DFT results

According to HSE, Ba$_{2}$AlGa$_{3}$Te$_{8}$ [P-42m] has a unit cell volume of 499.0 Å³ and a number of formula units Z of 1.

According to r2SCAN+rVV10, Sb4As2Te3 [P-3m1] has a unit cell volume of 259.6 Å³ and a number of atoms in the cell of 9.

According to r2SCAN+rVV10, Sr2Zn2I [P-6m2] has a unit-cell volume of 153.3 Å³ and a number of formula units Z of 1.

At the r²SCAN level, ThCr2Si2-type HoIr$_{2}$Si$_{2}$ shows a volume of the conventional unit cell (Z = 2) of 162.5 Å³.

At the HSE level, YAu2As2 [P-3m1] shows a unit-cell volume of 107.0 Å³ and a number of formula units Z of 1.

According to PET-MAD-S 1.6 (machine-learned potential), Cu$_{3}$Al$_{4}$ [C2/m] has a cell volume of 191.0 Å³, a number of atoms in the cell of 14 and a volume per atom of 13.64 Å³.

According to r²SCAN, V$_{2}$O [P-3m1] has a conventional cell volume of 31.33 Å³, a number of atoms in the cell of 3 and a volume per atom of 10.44 Å³.

At the rVV10 level, In$_{2}$Ga$_{2}$TeS$_{5}$ [Cm] shows a cell volume V of 499.1 Å³, a number of formula units Z of 2 and a volume per atom of 24.95 Å³.

At the r²SCAN level, PbTiF$_{6}$ [R-3m] shows a cell volume (hexagonal axes, 24 atoms) of 317.5 Å³.

According to r²SCAN, Ag$_{5}$Al [P-62m] has a volume of the conventional unit cell (Z = 1) of 101.0 Å³.

At the rev-vdW-DF2 level, CaSnF$_{2}$I$_{2}$ [P4mm] shows a cell volume V (6 atoms) of 148.8 Å³.

At the r2SCAN+D3(BJ)-ATM level, Gd2S3-type scandium oxide shows a unit cell volume (20 atoms) of 204.8 Å³ and a volume per atom of 10.24 Å³.